Calculated properties

Task: estimate the DFT-r2SCAN result for V3Mn2Ga2 (R-3m, #166).
Answer: E_hull 32 meV/atom, E_coh 4.00 eV/atom, electronic density of states at the Fermi level N(E_F) 0.19 per eV per atom, Sommerfeld parameter γ from the bare DOS at E_F 3.15 mJ/(mol K²) and mass per unit volume 7.04 g/cm³

Task: estimate the r2SCAN+rVV10 result for BaCuSi (P4/nmm).
Answer: E_hull 66 meV/atom, E_coh 4.04 eV/atom, electronic density of states at the Fermi level N(E_F) 0.48 per eV per atom, Sommerfeld parameter γ from the bare DOS at E_F 3.39 mJ/(mol K²) and mass per unit volume 4.55 g/cm³

Task: estimate the DFT-r2SCAN result for La8Mg (I4/mmm).
Answer: E_hull 39 meV/atom, E_coh 3.68 eV/atom, electronic density of states at the Fermi level N(E_F) 1.36 per eV per atom, Sommerfeld parameter γ from the bare DOS at E_F 28.80 mJ/(mol K²) and mass per unit volume 5.90 g/cm³

Q: What does DFT-r2SCAN give for ZrTiSbAs (P63mc, #186)?
A: The E_hull is 5 meV/atom, the E_coh is 4.94 eV/atom, the electronic density of states at the Fermi level N(E_F) is 0.34 per eV per atom, the Sommerfeld parameter γ from the bare DOS at E_F is 3.16 mJ/(mol K²), the mass per unit volume is 6.72 g/cm³ and the formation energy with SOC is -0.990 eV/atom.

Q: What does r2SCAN+rVV10 give for MgSb3 (Pmm2, #25)?
A: The E_hull is 108 meV/atom, the E_coh is 2.65 eV/atom, the electronic density of states at the Fermi level N(E_F) is 0.30 per eV per atom, the Sommerfeld parameter γ from the bare DOS at E_F is 2.84 mJ/(mol K²), the mass per unit volume is 5.76 g/cm³ and the formation energy with SOC is -0.101 eV/atom.

Task: estimate the DFT-r2SCAN result for Ba6Rh2Ag (P-31m).
Answer: E_hull 21 meV/atom, E_coh 3.10 eV/atom, electronic density of states at the Fermi level N(E_F) 0.64 per eV per atom, Sommerfeld parameter γ from the bare DOS at E_F 13.68 mJ/(mol K²) and mass per unit volume 4.68 g/cm³

Q: What does DFT-r2SCAN give for CrFe2C (Pnma, #62)?
A: The E_hull is 193 meV/atom, the E_coh is 4.92 eV/atom, the electronic density of states at the Fermi level N(E_F) is 0.51 per eV per atom, the Sommerfeld parameter γ from the bare DOS at E_F is 4.84 mJ/(mol K²) and the mass per unit volume is 7.41 g/cm³.

Q: What does r2SCAN+rVV10 give for Y8NTe3S3 (R-3m, #166)?
A: The E_hull is 123 meV/atom, the E_coh is 5.49 eV/atom, the electronic density of states at the Fermi level N(E_F) is 0.36 per eV per atom, the Sommerfeld parameter γ from the bare DOS at E_F is 12.6 mJ/(mol K²), the mass per unit volume is 5.32 g/cm³ and the formation energy with SOC is -1.731 eV/atom.

Task: estimate the DFT-r2SCAN result for Hf2Mn3Ru (P63/mmc, #194).
Answer: E_hull 72 meV/atom, E_coh 5.10 eV/atom, electronic density of states at the Fermi level N(E_F) 0.84 per eV per atom, Sommerfeld parameter γ from the bare DOS at E_F 11.94 mJ/(mol K²), mass per unit volume 11.03 g/cm³ and formation energy with SOC -0.317 eV/atom

Task: estimate the DFT-r2SCAN result for CaAlOsO6 (P-31c, #163).
Answer: E_hull 28 meV/atom, E_coh 5.62 eV/atom, electronic density of states at the Fermi level N(E_F) 0.11 per eV per atom, Sommerfeld parameter γ from the bare DOS at E_F 2.34 mJ/(mol K²), mass per unit volume 5.41 g/cm³ and formation energy with SOC -2.193 eV/atom

Q: What does r2SCAN+rVV10 give for Ta3NbS8 (R-3m)?
A: The E_hull is 31 meV/atom, the E_coh is 5.88 eV/atom, the electronic density of states at the Fermi level N(E_F) is 0.50 per eV per atom, the Sommerfeld parameter γ from the bare DOS at E_F is 14.2 mJ/(mol K²), the mass per unit volume is 6.19 g/cm³ and the formation energy with SOC is -1.178 eV/atom.

Task: estimate the DFT-r2SCAN result for NbMn4Sn (F-43m, #216).
Answer: E_hull 111 meV/atom, E_coh 3.74 eV/atom, electronic density of states at the Fermi level N(E_F) 0.74 per eV per atom, Sommerfeld parameter γ from the bare DOS at E_F 10.44 mJ/(mol K²), mass per unit volume 8.16 g/cm³ and formation energy with SOC 0.027 eV/atom

Q: What does DFT-r2SCAN give for Ca2Ce3NpN6 (C2/m, #12)?
A: The E_hull is 15 meV/atom, the E_coh is 5.67 eV/atom, the electronic density of states at the Fermi level N(E_F) is 0.53 per eV per atom, the Sommerfeld parameter γ from the bare DOS at E_F is 15.1 mJ/(mol K²), the mass per unit volume is 7.18 g/cm³ and the formation energy with SOC is -1.574 eV/atom.

Q: What does DFT-r2SCAN give for HfNbGe (Pnma, #62)?
A: The E_hull is 0.0 meV/atom, the E_coh is 6.25 eV/atom, the electronic density of states at the Fermi level N(E_F) is 0.46 per eV per atom, the Sommerfeld parameter γ from the bare DOS at E_F is 3.27 mJ/(mol K²), the mass per unit volume is 10.46 g/cm³ and the formation energy with SOC is -0.696 eV/atom.

Task: estimate the DFT-r2SCAN result for La2Sc4Sn3O2 (I4/mmm, #139).
Answer: E_hull 56 meV/atom, E_coh 5.29 eV/atom, electronic density of states at the Fermi level N(E_F) 0.33 per eV per atom, Sommerfeld parameter γ from the bare DOS at E_F 8.6 mJ/(mol K²), mass per unit volume 5.66 g/cm³ and formation energy with SOC -1.707 eV/atom

Q: What does DFT-r2SCAN give for Y5Ru4Ag (P4/mmm)?
A: The E_hull is 14 meV/atom, the E_coh is 5.21 eV/atom, the electronic density of states at the Fermi level N(E_F) is 0.47 per eV per atom, the Sommerfeld parameter γ from the bare DOS at E_F is 11.2 mJ/(mol K²) and the mass per unit volume is 7.79 g/cm³.

Task: estimate the DFT-r2SCAN result for Cu4NiS4 (I-42m, #121).
Answer: E_hull 35 meV/atom, E_coh 3.85 eV/atom, electronic density of states at the Fermi level N(E_F) 0.60 per eV per atom, Sommerfeld parameter γ from the bare DOS at E_F 12.78 mJ/(mol K²) and mass per unit volume 5.02 g/cm³

Q: What does DFT-r2SCAN give for Hf4Fe3Zn (P4/mmm, #123)?
A: The E_hull is 56 meV/atom, the E_coh is 5.28 eV/atom, the electronic density of states at the Fermi level N(E_F) is 0.47 per eV per atom, the Sommerfeld parameter γ from the bare DOS at E_F is 8.80 mJ/(mol K²), the mass per unit volume is 12.16 g/cm³ and the formation energy with SOC is -0.173 eV/atom.

Q: What does DFT-r2SCAN give for Nb5AlSn2 (I4/mcm, #140)?
A: The E_hull is 0.0 meV/atom, the E_coh is 5.57 eV/atom, the electronic density of states at the Fermi level N(E_F) is 0.57 per eV per atom, the Sommerfeld parameter γ from the bare DOS at E_F is 10.64 mJ/(mol K²), the mass per unit volume is 8.19 g/cm³ and the formation energy with SOC is -0.291 eV/atom.

Q: What does DFT-r2SCAN give for Sr2GaGe (P21/m, #11)?
A: The E_hull is 26 meV/atom, the E_coh is 3.21 eV/atom, the electronic density of states at the Fermi level N(E_F) is 0.51 per eV per atom, the Sommerfeld parameter γ from the bare DOS at E_F is 4.80 mJ/(mol K²) and the mass per unit volume is 4.42 g/cm³.

Q: What does DFT-r2SCAN give for Sc6As2TeS3 (C2/m, #12)?
A: The E_hull is 54 meV/atom, the E_coh is 5.22 eV/atom, the electronic density of states at the Fermi level N(E_F) is 0.39 per eV per atom, the Sommerfeld parameter γ from the bare DOS at E_F is 11.2 mJ/(mol K²), the mass per unit volume is 4.48 g/cm³ and the formation energy with SOC is -1.794 eV/atom.

Q: What does DFT-r2SCAN give for CaRhZn (Pnma)?
A: The E_hull is 34 meV/atom, the E_coh is 3.48 eV/atom, the electronic density of states at the Fermi level N(E_F) is 0.41 per eV per atom, the Sommerfeld parameter γ from the bare DOS at E_F is 2.88 mJ/(mol K²) and the mass per unit volume is 6.06 g/cm³.

Task: estimate the DFT-r2SCAN result for Sr2Pd2Ge (C2/c).
Answer: E_hull 45 meV/atom, E_coh 3.85 eV/atom, electronic density of states at the Fermi level N(E_F) 0.59 per eV per atom, Sommerfeld parameter γ from the bare DOS at E_F 6.90 mJ/(mol K²) and mass per unit volume 6.43 g/cm³

Q: What does DFT-r2SCAN give for Au2AgSb (P4/mmm, #123)?
A: The E_hull is 131 meV/atom, the E_coh is 3.00 eV/atom, the electronic density of states at the Fermi level N(E_F) is 0.37 per eV per atom, the Sommerfeld parameter γ from the bare DOS at E_F is 3.44 mJ/(mol K²), the mass per unit volume is 13.22 g/cm³ and the formation energy with SOC is 0.071 eV/atom.

Q: What does DFT-r2SCAN give for Na2LiPt2O6 (C2/m, #12)?
A: The E_hull is 26 meV/atom, the E_coh is 4.14 eV/atom, the electronic density of states at the Fermi level N(E_F) is 0.53 per eV per atom, the Sommerfeld parameter γ from the bare DOS at E_F is 13.8 mJ/(mol K²), the mass per unit volume is 6.96 g/cm³ and the formation energy with SOC is -1.241 eV/atom.

Task: estimate the DFT-r2SCAN result for Ce2AgO2Se2 (P-4m2, #115).
Answer: E_hull 0.0 meV/atom, E_coh 5.58 eV/atom, electronic density of states at the Fermi level N(E_F) 0.90 per eV per atom, Sommerfeld parameter γ from the bare DOS at E_F 14.91 mJ/(mol K²) and mass per unit volume 6.85 g/cm³

Task: estimate the DFT-r2SCAN result for MgPdPtGa (F-43m, #216).
Answer: E_hull 25 meV/atom, E_coh 4.34 eV/atom, electronic density of states at the Fermi level N(E_F) 0.38 per eV per atom, Sommerfeld parameter γ from the bare DOS at E_F 3.56 mJ/(mol K²), mass per unit volume 11 g/cm³ and formation energy with SOC -0.738 eV/atom

Q: What does DFT-r2SCAN give for CaPtAuAl2 (I4mm, #107)?
A: The E_hull is 40 meV/atom, the E_coh is 4.57 eV/atom, the electronic density of states at the Fermi level N(E_F) is 0.46 per eV per atom, the Sommerfeld parameter γ from the bare DOS at E_F is 5.35 mJ/(mol K²), the mass per unit volume is 8.27 g/cm³ and the formation energy with SOC is -0.906 eV/atom.

Q: What does DFT-r2SCAN give for Pr2B5 (C2/c, #15)?
A: The E_hull is 0.0 meV/atom, the electronic density of states at the Fermi level N(E_F) is 0.26 per eV per atom, the Sommerfeld parameter γ from the bare DOS at E_F is 4.34 mJ/(mol K²), the mass per unit volume is 5.70 g/cm³ and the net magnetic moment excluding 4f moments is 0.27 μB per formula unit.

Q: What does DFT-r2SCAN give for Ti2Au2In (P4/mbm, #127)?
A: The E_hull is 41 meV/atom, the E_coh is 4.10 eV/atom, the electronic density of states at the Fermi level N(E_F) is 0.38 per eV per atom, the Sommerfeld parameter γ from the bare DOS at E_F is 4.45 mJ/(mol K²), the mass per unit volume is 10.94 g/cm³ and the formation energy with SOC is -0.416 eV/atom.

Task: estimate the DFT-r2SCAN result for LaSnS3 (Pnma, #62).
Answer: E_hull 92 meV/atom, E_coh 4.64 eV/atom, electronic density of states at the Fermi level N(E_F) 0.30 per eV per atom, Sommerfeld parameter γ from the bare DOS at E_F 3.60 mJ/(mol K²), mass per unit volume 5.16 g/cm³ and formation energy with SOC -1.429 eV/atom

Q: What does DFT-r2SCAN give for Ti2Nb4Ge3C3 (C2/c)?
A: The E_hull is 23 meV/atom, the E_coh is 6.49 eV/atom, the electronic density of states at the Fermi level N(E_F) is 0.49 per eV per atom, the Sommerfeld parameter γ from the bare DOS at E_F is 13.7 mJ/(mol K²) and the mass per unit volume is 7.14 g/cm³.